Calculated properties

[r2SCAN+U] Cs2FeO(PO4) [#40]: unit-cell volume (Z = 4) = 694.4 Å³
[r2SCAN+rVV10] PbGe [#216]: volume of the unit cell = 254.4 Å³, number of formula units Z = 4
[r2SCAN+rVV10] Sc2S3 (scandium(III) sulfide) [#167]: cell volume V (hexagonal axes, Z = 6) = 629.7 Å³
[r2SCANh] LiAg7Hf4(PO4)8 [#1]: unit cell volume = 728.5 Å³, number of formula units Z = 1
[r²SCAN] GaCrTeO6 [#102]: conventional cell volume = 186.8 Å³, number of formula units Z = 2
[r²SCAN] Al4B6O15 [R3]: unit cell volume (hexagonal axes) = 734.2 Å³, number of atoms in the cell = 75
[EAM (force field)] FeCoPt6Ni6 [#8]: cell volume V (Z = 2) = 353.6 Å³
[GGA-PBE] YGa2 [#191]: conventional cell volume = 63.47 Å³, number of formula units Z = 1
[GGA-PBEsol] Ta2Rh3Au [#6]: unit cell volume (6 atoms) = 91.90 Å³
[r²SCAN] CuAu-I ordered InGaAs2: cell volume = 102.2 Å³, number of formula units Z = 1
[PET-OMat-S (machine-learned potential)] Cs2NiBrCl5 [#107]: conventional cell volume = 580.5 Å³, number of atoms in the cell = 18
[HSE] Co2FePtNi4Pd4 [P1]: unit-cell volume = 163.4 Å³, number of atoms in the cell = 12
[PBE0] Na2CaZrO4 [#1]: volume of the unit cell (8 atoms) = 103.0 Å³, volume per atom = 12.87 Å³
[GGA-PBEsol] AgCuAsO4 [#82]: unit cell volume (14 atoms) = 185.2 Å³
[DFT-LDA] ThNiZn12 [#226]: cell volume V = 1592 Å³, number of formula units Z = 8
[GGA-PBEsol] Sc2Si2O7 (scandium disilicate) [#11]: unit cell volume (Z = 2) = 244.8 Å³, volume per atom = 11.13 Å³
[PET-OMat-S (machine-learned potential)] TlGaSSe [#123]: unit-cell volume (4 atoms) = 94.36 Å³
[HSEsol] CsTlTiO3 [#129]: unit cell volume (12 atoms) = 215.4 Å³
[r²SCAN] FeSi-type ruthenium monosilicide: volume of the unit cell (8 atoms) = 104.2 Å³
[DFT-LDA] Mo3As [#223]: unit cell volume = 116.7 Å³, number of atoms in the cell = 8
[PET-OMat-S (machine-learned potential)] Ru6Ge2Si [#174]: cell volume = 128.8 Å³, number of formula units Z = 1
[r²SCAN] Ir3PtSi4 [#123]: conventional cell volume (Z = 1) = 107.2 Å³, volume per atom = 13.40 Å³
[r2SCAN+rVV10] La2RuTl [#123]: cell volume (4 atoms) = 105.4 Å³
[MACE-MPA-0 (machine-learned potential)] Pb3SnTi2O9 [#65]: cell volume V = 391.2 Å³, number of formula units Z = 2